DFT results

* Pr2Cu2O5 in Pbam: DFT-r2SCAN Neel temperature without 4f moments 246 K, mean field temperature without 4f moments 414 K, Curie Weiss temperature without 4f moments -234 K, magnon bandwidth 375 meV, fastest magnon speed 140 km/s, slowest magnon speed 42 km/s